Calculated properties

hexagonal diamond silicon, In_Si center, in the growth that favours it most / r2SCAN with HSE06 band edges / formation energy ΔEf with the Fermi level at the center of the bandgap 1.11 eV
tetragonal Cd1 Mg1 P4 Si2 (I-4), Al_Mg center, in the growth that favours it most / r2SCAN with HSE06 band edges / formation energy ΔEf with the Fermi level at the center of the bandgap 0.12 eV
Cs2TeI6 (Fm-3m), Cs vacancy, in equilibrium with the phases into which the crystal would decompose / r2SCAN+rVV10 with HSE06 band edges (remark: further charges may be stable) / formation energy ΔEf with the Fermi level at the center of the bandgap 1.15 eV
Na8Ga2O7 (P21/c), O vacancy, site 4e at 0.04 0.65 0.61, in the growth that favours it most / r2SCAN with HSE06 band edges (remark: further charges may be stable) / formation energy ΔEf with the Fermi level at the center of the bandgap 0.03 eV
rhombohedral B6 Ba6 O18 Sr1 Zr1 (R-3), V_Ba center, in the growth that favours it most / r2SCAN with HSE06 band edges (remark: further charges may be stable) / formation energy ΔEf with the Fermi level at the center of the bandgap 0.35 eV
Ca4Ta2O9 (P21/c), Tm on Ca's site, site 2d at 0.5 0 0.5, in the growth that favours it most / r2SCAN with HSE06 band edges (remark: further charges may be stable) / formation energy ΔEf with the Fermi level at the center of the bandgap -1.63 eV
cubic ordered AlSb0.25As0.75 (P-43m), C_Sb center, in the growth that favours it most / r2SCAN+rVV10 with HSE06 band edges / formation energy ΔEf with the Fermi level at the center of the bandgap 0.99 eV
monoclinic H1 Li1 O3 P1 Tl1 (C2), C_O center, site 4c at 0.14 0.19 0.27, in equilibrium with the phases into which the crystal would decompose / r2SCAN+rVV10 with HSE06 band edges / formation energy ΔEf with the Fermi level at the center of the bandgap 6.00 eV
tetragonal iron trigallide (FeGa3) (P4_2/mnm), C_Ga center, site 4c at 0 0.5 0, in the growth that favours it most / r2SCAN with HSE06 band edges (remark: further charges may be stable) / formation energy ΔEf with the Fermi level at the center of the bandgap 2.58 eV
ZnBeTe2 (Pmn21), Zn on Te's site, site 2a at 0 0.1 0.38, in the growth that favours it most / r2SCAN+rVV10 with HSE06 band edges / formation energy ΔEf with the Fermi level at the center of the bandgap 2.88 eV
monoclinic scandium(III) sulfide (Sc2S3) (C2/m), Mg_Sc center, site 2d at 0 0.5 0.5, in the growth that favours it most / r2SCAN with HSE06 band edges / formation energy ΔEf with the Fermi level at the center of the bandgap 0.46 eV
AgCuCdSiSe4 (I-4), N on Se's site, in the growth that favours it most / r2SCAN with HSE06 band edges (remark: further charges may be stable) / formation energy ΔEf with the Fermi level at the center of the bandgap 2.98 eV